DFT results

an independent-particle absorption spectrum (r2SCAN+rVV10, shifted to HSE06's gap) predicts that CsTeSe3 in P2_1/c has a calculated optical absorption edge minus bandgap of 0.40 eV, a birefringence at 589 nm of 1.074 and a refractive index at a wavelength of 589 nm of 3.71.